First-principles data

We ran r2SCAN meta-GGA on a neutral vacant Ir site in L12 Ir3Ta (at the Ir-rich extreme) and found that its E_form is 3.3 eV. When a neutral vacant O site in tetragonal ordered Ba0.875Sr0.125TiO3 [I4mm] (Wyckoff position 8d at (0.25, 0, 0.87), in the O-rich limit) is calculated with r2SCAN meta-GGA, the E_form is 5.2 eV. We ran optB88-vdW on a neutral vacant Pb site (site 6 of 6) in trigonal Pb6S2Se3Te [P3m1] (36-atom supercell, referenced to the pure elements) (remark: doubtful: it includes the strain energy of another functional's geometry) and found that its E_form is 2.4 eV. We ran r2SCAN meta-GGA on a neutral Cr vacancy in LaCrSe3 [Pnma] (Cr-rich) and found that its E_form is 2.9 eV. When a neutral Sr vacancy in Ba3Sr4O7 [Immm] (site 4i at 0 0 0.43, Sr-rich) is calculated with r2SCAN meta-GGA, the E_form is 6.5 eV. When a neutral vacant Sn site (next to 3 Cu) in triclinic CuSn3Sr3 [P-1] (28-atom supercell, referenced to the pure elements) is calculated with optPBE-vdW (remark: doubtful: it includes the strain energy of another functional's geometry), the E_form is 1.5 eV. We ran r²SCAN+rVV10 on a neutral vacant P site in monoclinic nickel phosphorus trisulfide [C2/m] (at the P-rich extreme) and found that its E_form is 2.4 eV. We ran DFT-LDA on the neutral Tl self-interstitial in trigonal CrO6OsTl [P312] (27-atom supercell, referenced to the pure elements) (remark: doubtful: it includes the strain energy of another functional's geometry) and found that its E_form is -0.4 eV. When a neutral vacant Co site in tetragonal Al3CoMn2 [P4/mmm] (24-atom supercell, referenced to the pure elements) is calculated with DFT (PBEsol), the E_form is 1.3 eV. When a neutral Sn-on-Ag antisite (site 1 of 2) in hexagonal Ag6InSn [P-6m2] (24-atom supercell, referenced to the pure elements) is calculated with MACE-MPA-0 (machine-learned potential), the E_form is 0.4 eV. We ran optB88-vdW on a neutral Pt vacancy (site 2 of 4) in Pt4SSe2Te5 [P3m1] (36-atom cell, from the pure elements) (remark: doubtful: it includes the strain energy of another functional's geometry) and found that its E_form is 1.3 eV. When a neutral Rh vacancy (site 1 of 2) in BaRh3Ge2 [Imma] (36-atom cell, from the pure elements) is calculated with HSE06 hybrid DFT (remark: doubtful: it includes the strain energy of another functional's geometry), the E_form is 1.6 eV. When a neutral Pd-on-P antisite in cubic BaPPd [P213] (24-atom supercell, referenced to the pure elements) is calculated with r²SCAN+SOC (remark: doubtful: it includes the strain energy of another functional's geometry), the E_form is 2.0 eV. We ran DFT (PBEsol) on a neutral Si vacancy in BaAu2GaSi [P4/nmm] (30-atom cell, from the pure elements) and found that its E_form is 0.9 eV. We ran r²SCAN+U on a neutral vacant F site in tetragonal CaF8Na2U [I-4m2] (at the F-rich extreme) and found that its E_form is 5.2 eV. We ran r²SCAN+D3(BJ) on a neutral I-on-Cl antisite in triclinic ClINbSe2 [P-1] (30-atom supercell, referenced to the pure elements) and found that its E_form is 1.0 eV. We ran DFT (PBEsol) on a neutral vacant Nb site (site 1 of 2) in monoclinic K3Nb2O9Ta [Pm] (30-atom supercell, referenced to the pure elements) and found that its E_form is 17.4 eV. When a neutral vacant C site in cubic lithium tetracyanoborate [P-43m] (at the C-rich extreme) is calculated with r2SCAN meta-GGA, the E_form is 0.4 eV. We ran DFT (PBEsol) on a neutral vacant O site (site 2 of 4) in orthorhombic barium indate [Pmm2] (36-atom supercell, referenced to the pure elements) and found that its E_form is 3.3 eV. When a neutral vacant K site in monoclinic ordered Rb1.5K0.5AgP [Pm] (32-atom supercell, referenced to the pure elements) is calculated with HSE06 hybrid DFT (remark: doubtful: it includes the strain energy of another functional's geometry), the E_form is 1.4 eV. When a neutral Al-on-In antisite in InAl3N4 [P21] (32-atom cell, from the pure elements) is calculated with MACE-MPA-0 (machine-learned potential), the E_form is -2.9 eV. We ran r2SCAN meta-GGA on a neutral vacant Ba site in monoclinic barium orthotitanate (Wyckoff position 4e at (0.31, 0.16, 0.07), Ba-rich limit) and found that its E_form is 8.8 eV. We ran r2SCAN meta-GGA on a neutral vacant Sc site in tetragonal Mg7Sc [I4/mmm] (supercell size: 72 atoms, chemical potential limit: Mg-rich) and found that its E_form is 1.3 eV. We ran DFT-LDA on a neutral vacant As site (site 2 of 2) in orthorhombic As2Ga3N [C2221] (24-atom supercell, referenced to the pure elements) (remark: doubtful: it includes the strain energy of another functional's geometry) and found that its E_form is 2.5 eV.